{"formula": "triclinic Hf15SiO32", "sg": "P1", "case": "gap: HSE06, wavelength: 589, thickness: 500", "xc": "an independent-particle absorption spectrum (r2SCAN, shifted to HSE06's gap)", "calculated absorption onset relative to the band gap [eV]": 0.14, "refractive index n (λ = 589 nm)": 2.08, "birefringence at a wavelength of 589 nm": 0.065}